Computed values

According to PBEsol+DMFT, tetragonal Ni4GaSn2Sb (I4/mmm) has a γ_el of 16.040 mJ/(mol K²).
According to PBEsol+DMFT, hexagonal NbAu2 (P6/mmm) has a γ_el of 2.385 mJ/(mol K²).
According to r2SCAN meta-GGA, Nb2Pd9Zn (P4/mmm) has a distance to the convex hull of 16 meV per atom, a cohesive energy of 4.70 eV/atom, a Fermi-level density of states of 0.22 per eV per atom, a Sommerfeld parameter γ from the bare DOS at E_F of 6.4 mJ/(mol K²) and a ρ of 11.12 g/cc.
According to DFT-LDA, B1 strontium monoselenide (SrSe) has an orientation-averaged linear thermal expansion coefficient α_L(300 K) of 13.32 ppm/°C, a Grüneisen constant γ at 300 K of 1.437, a heat capacity C_p at 300 K of 49.22 J/(mol K) and a S(298.15 K) of 79.36 J/(mol K).
At the r2SCAN meta-GGA level, monoclinic La4Ir2Sn3Ge2 (C2/m) shows a distance to the convex hull of 54 meV per atom, a cohesive energy of 5.17 eV/atom, a Fermi-level density of states of 0.60 per eV per atom, a Sommerfeld parameter γ from the bare DOS at E_F of 15.5 mJ/(mol K²), a ρ of 8.46 g/cc and a ΔE_f with SOC of -0.847 eV/atom.
According to r2SCAN meta-GGA, 5H-CaAlSi (P-6m2) has a distance to the convex hull of 0.0 meV per atom, a cohesive energy of 3.89 eV/atom, a Fermi-level density of states of 0.36 per eV per atom, a Sommerfeld parameter γ from the bare DOS at E_F of 2.55 mJ/(mol K²) and a ρ of 2.37 g/cc.
At the r2SCAN+U+rVV10 level, Ni3BrCl7 (Cm) shows a distance to the convex hull of 184 meV per atom, a Fermi-level density of states of 0.47 per eV per atom, a Sommerfeld parameter γ from the bare DOS at E_F of 12.2 mJ/(mol K²) and a ρ of 3.61 g/cc.
At the PBEsol+DMFT level, tetragonal HfNb2Pt (P4_2/mmc) (on the lattice of TiNb2Pt) shows a γ_el of 5.952 mJ/(mol K²).
At the PBEsol+DMFT level, WNb3S7Te (Pm) shows a γ_el of 17.88 mJ/(mol K²).
At the r2SCAN meta-GGA level, monoclinic Ca2Ir2Ga3Sn (Cm) shows a distance to the convex hull of 28 meV per atom, a cohesive energy of 4.43 eV/atom, a Fermi-level density of states of 0.45 per eV per atom, a Sommerfeld parameter γ from the bare DOS at E_F of 8.56 mJ/(mol K²), a ρ of 8.21 g/cc and a ΔE_f with SOC of -0.643 eV/atom.
According to PBEsol+DMFT, tetragonal CoAu (P4/nmm) has a γ_el of 54.10 mJ/(mol K²).
At the PBEsol+DMFT level, hexagonal W3Ni2Al3 (P-62m) shows a γ_el of 16.560 mJ/(mol K²).
At the r2SCAN meta-GGA level, MgNiIrIn (F-43m) shows a distance to the convex hull of 51 meV per atom, a cohesive energy of 4.24 eV/atom, a Fermi-level density of states of 0.36 per eV per atom, a Sommerfeld parameter γ from the bare DOS at E_F of 3.40 mJ/(mol K²), a ρ of 10.61 g/cc and a ΔE_f with SOC of -0.256 eV/atom.
According to PET-OMAD-S (machine-learned potential), hexagonal trilithium phosphide (Li3P) has a lowest optical phonon frequency at Γ (imaginary shown as negative) of 125.4 1/cm, an orientation-averaged linear thermal expansion coefficient α_L(300 K) of 21.96 ppm/°C, a linear thermal expansivity normal to the c-axis at 300 K of 25.91 ppm/°C, a linear thermal expansion coefficient parallel to the c axis at 300 K of 14.06 ppm/°C, a Grüneisen constant γ at 300 K of 1.099 and a heat capacity C_p at 300 K of 84.20 J/(mol K).
According to r2SCAN meta-GGA, LaOS (Cmce) has a S_vib(50 K) of 6.6 J/(mol K), a S_vib(100 K) of 24.0 J/(mol K), a S_vib(200 K) of 57.0 J/(mol K), a S_vib(298 K) of 81.6 J/(mol K), a S_vib(600 K) of 130.5 J/(mol K) and a S_vib(1000 K) of 167.7 J/(mol K).
At the r2SCAN meta-GGA level, monoclinic La4IrPt (C2/c) shows a distance to the convex hull of 45 meV per atom, a cohesive energy of 5.51 eV/atom, a Fermi-level density of states of 1.00 per eV per atom, a Sommerfeld parameter γ from the bare DOS at E_F of 14.22 mJ/(mol K²), a ρ of 8.15 g/cc and a ΔE_f with SOC of -0.738 eV/atom.
At the r2SCAN meta-GGA level, tetragonal Ba2Au4InSn3 (P-4m2) shows a distance to the convex hull of 0.0 meV per atom, a cohesive energy of 3.65 eV/atom, a Fermi-level density of states of 0.43 per eV per atom, a Sommerfeld parameter γ from the bare DOS at E_F of 10.1 mJ/(mol K²), a ρ of 9.69 g/cc and a ΔE_f with SOC of -0.663 eV/atom.
According to r2SCAN meta-GGA, orthorhombic Ca2Cu2Ga (Immm) has a C_v(50 K) of 44.0 J/(mol K), a C_v(100 K) of 90.0 J/(mol K), a C_v(200 K) of 114.5 J/(mol K), a C_v(298 K) of 120.0 J/(mol K), a C_v(600 K) of 123.5 J/(mol K) and a C_v(1000 K) of 124.5 J/(mol K).
According to PBEsol+DMFT, the (100) surface of tetragonal TiVAs (P4/nmm) (7.1 Å film) has a γ_el of 8.916 mJ/(mol K²).
According to r2SCAN+rVV10, monoclinic Pr2BC (C2/m) has a distance to the convex hull of 0.0 meV per atom, a Fermi-level density of states of 0.60 per eV per atom, a Sommerfeld parameter γ from the bare DOS at E_F of 5.64 mJ/(mol K²) and a ρ of 5.64 g/cc.
According to r2SCAN+rVV10, trigonal Mg2Al2Te2Se3 (P-3m1) has a S_vib(50 K) of 42.3 J/(mol K), a S_vib(100 K) of 116.1 J/(mol K), a S_vib(200 K) of 231.3 J/(mol K), a S_vib(298 K) of 311.4 J/(mol K), a S_vib(600 K) of 461.7 J/(mol K) and a S_vib(1000 K) of 575.1 J/(mol K).
At the r2SCAN meta-GGA level, orthorhombic Ni3Cu2Ga8 (Cmmm) shows a distance to the convex hull of 47 meV per atom, a cohesive energy of 3.66 eV/atom, a Fermi-level density of states of 0.35 per eV per atom, a Sommerfeld parameter γ from the bare DOS at E_F of 10.8 mJ/(mol K²) and a ρ of 7.68 g/cc.
According to r2SCAN meta-GGA, tetragonal LaNiRhSnSb (P4/nmm) has a distance to the convex hull of 67 meV per atom, a cohesive energy of 4.72 eV/atom, a Fermi-level density of states of 0.72 per eV per atom, a Sommerfeld parameter γ from the bare DOS at E_F of 8.50 mJ/(mol K²), a ρ of 8.57 g/cc and a ΔE_f with SOC of -0.748 eV/atom.
According to r2SCAN meta-GGA, cubic NaPt3O4 (Pm-3n) has a distance to the convex hull of 0.0 meV per atom, a cohesive energy of 4.60 eV/atom, a Fermi-level density of states of 0.13 per eV per atom, a Sommerfeld parameter γ from the bare DOS at E_F of 2.48 mJ/(mol K²), a ρ of 12.05 g/cc and a ΔE_f with SOC of -0.915 eV/atom.